Computed values

At the r2SCAN+rVV10 level, monoclinic Ba2 Cl7 Sc1 [P21] shows a unit cell volume of 1101 Å³, a number of formula units Z of 4 and a volume per atom of 27.52 Å³.
According to PET-OMAD-S (machine-learned potential), tetragonal ordered Ge0.75Sn0.25 [P-4m2] has a unit cell volume (8 atoms) of 204.8 Å³.
At the r2SCAN+rVV10 level, rhombohedral barium hexafluorostannate [R-3m] shows a volume of the conventional unit cell (hexagonal axes, Z = 3) of 355.9 Å³.
According to r²SCAN, rhombohedral Ag1 Ba2 Si1 [R3m] has a unit cell volume (hexagonal axes, Z = 3) of 497.3 Å³.
At the r²SCAN level, BaAu2O4 [I41/a] shows a unit cell volume of 430.3 Å³ and a number of formula units Z of 4.
At the r²SCAN level, BaCaO2 [I41/amd] shows a unit-cell volume of 281.9 Å³ and a number of formula units Z of 4.
According to r²SCAN, orthorhombic Cd1 S1 Se1 Zn1 [Pmc21] has a unit cell volume of 191.5 Å³ and a number of atoms in the cell of 8.
According to r2SCAN+U, monoclinic Ge1 O3 Ti2 [C2/m] has a unit cell volume of 1269 Å³ and a number of atoms in the cell of 96.
According to GGA-PBE, tetragonal Fe1 Ni5 Pd1 Re1 [P4/mmm] has a conventional cell volume (Z = 1) of 96.92 Å³.
At the GGA-PBE level, trigonal C1 N2 Nb2 V1 [P-3m1] shows a cell volume V (6 atoms) of 61.93 Å³.
According to r²SCAN, hexagonal Rh9 Si2 Y3 Zr3 [P-62m] has a unit cell volume of 293.6 Å³ and a number of formula units Z of 1.
At the r²SCAN level, monoclinic Al1 Ba3 Bi1 O3 [P21/m] shows a cell volume (Z = 2) of 416.3 Å³ and a volume per atom of 26.02 Å³.
According to PET-MAD-S 1.6 (machine-learned potential), cubic Mg1 Pd1 Rh1 Sc1 [F-43m] has a unit cell volume of 256.6 Å³, a number of formula units Z of 4 and a volume per atom of 16.04 Å³.
According to PET-MAD (a learned potential that was trained on r2SCAN), at its own relaxed structure and not DFT's, antifluorite potassium oxide has a volume of the conventional unit cell of 257.6 Å³, a number of atoms in the cell of 12 and a volume per atom of 21.47 Å³.
At the r²SCAN level, tetragonal As2 Pa1 [P4/nmm] shows a cell volume V (6 atoms) of 131.1 Å³.
At the HSE level, NbSe2 [I41/a] shows a volume of the conventional unit cell (96 atoms) of 2246 Å³.
At the r²SCAN level, orthorhombic ordered Pd2Sb0.5As0.5 [Cmc21] shows a volume of the unit cell (24 atoms) of 399.1 Å³ and a volume per atom of 16.63 Å³.
At the r2SCAN+D3(BJ) level, tetragonal Cd8 Mg1 [I4/mmm] shows a volume of the conventional unit cell (18 atoms) of 375.6 Å³.
According to GGA-PBE, bcc iron [Im-3m] has a unit cell volume (2 atoms) of 22.97 Å³.
At the r²SCAN level, cubic Al1 Hf2 Ti1 [Fm-3m] (remark: doubtful) shows a cell volume V (Z = 4) of 310.5 Å³.
At the r²SCAN level, orthorhombic Al1 Ca2 Zn10 [Pnnm] shows a unit-cell volume (Z = 2) of 461.0 Å³.
According to r²SCAN, hexagonal C2 Li1 S2 Ta1 Zr2 [P63mc] has a conventional cell volume of 229.8 Å³ and a number of atoms in the cell of 16.
According to AM05, rhombohedral Ba2 Cl1 Cu1 O2 [R-3m] has a unit cell volume (hexagonal axes) of 448.0 Å³ and a number of formula units Z of 3.
At the BEEF-vdW level, orthorhombic ordered Sr0.5Ca0.5Cd [Amm2] shows a unit cell volume of 274.4 Å³, a number of atoms in the cell of 8 and a volume per atom of 34.30 Å³.